First-principles data

Ca<sub>5</sub>Au<sub>2</sub> (C2/c, monoclinic) was studied in r²SCAN, where its C<sub>46</sub> equals -1.5 GPa. Sr<sub>3</sub>Rh<sub>2</sub>Cu (R-3c, rhombohedral) was studied in r²SCAN, where its C<sub>11</sub> equals 73.0 GPa, its C<sub>12</sub> equals 27.6 GPa, its C<sub>13</sub> equals 34.0 GPa, its C<sub>33</sub> equals 121 GPa, its C<sub>44</sub> equals 17.4 GPa and its C<sub>14</sub> equals 0.0 GPa. BaMg<sub>3</sub>Ga<sub>2</sub> (C2/m, monoclinic) was studied in r²SCAN, where its C<sub>44</sub> equals 28.6 GPa, its C<sub>55</sub> equals 29.9 GPa, its C<sub>66</sub> equals 34.7 GPa, its C<sub>15</sub> equals -5.6 GPa, its C<sub>25</sub> equals 0.5 GPa and its C<sub>35</sub> equals 5.0 GPa. LiInNb<sub>3</sub>Cl<sub>9</sub> (P-1, triclinic) was studied in r²SCAN, where its C<sub>11</sub> equals 48.8 GPa, its C<sub>12</sub> equals 12.6 GPa, its C<sub>13</sub> equals 11.3 GPa, its C<sub>22</sub> equals 35.3 GPa, its C<sub>23</sub> equals 16.6 GPa and its C<sub>33</sub> equals 34.1 GPa. Within r²SCAN, PuB<sub>2</sub>C (R-3m, rhombohedral) is found to have a C<sub>11</sub> of 420 GPa, a C<sub>12</sub> of 74.0 GPa, a C<sub>13</sub> of 60.5 GPa, a C<sub>33</sub> of 252 GPa, a C<sub>44</sub> of 89.7 GPa and a C<sub>14</sub> of 0.6 GPa. CeMnGe (P4/nmm, tetragonal) was studied in r²SCAN, where its C<sub>11</sub> equals 134 GPa, its C<sub>12</sub> equals 23.7 GPa, its C<sub>13</sub> equals 39.6 GPa, its C<sub>33</sub> equals 96.7 GPa, its C<sub>44</sub> equals 42.9 GPa and its C<sub>66</sub> equals 62.5 GPa. Within r²SCAN, Ti<sub>2</sub>MoB<sub>6</sub> (P6/mmm, hexagonal) is found to have a C<sub>11</sub> of 657 GPa, a C<sub>12</sub> of 102 GPa, a C<sub>13</sub> of 146 GPa, a C<sub>33</sub> of 457 GPa and a C<sub>44</sub> of 243 GPa. Within r²SCAN, ScAl2F9 (P-3m1) is found to have a C<sub>11</sub> of 199 GPa, a C<sub>12</sub> of 64.2 GPa, a C<sub>13</sub> of 96.7 GPa, a C<sub>33</sub> of 178 GPa, a C<sub>44</sub> of 101 GPa and a C<sub>14</sub> of -44.3 GPa.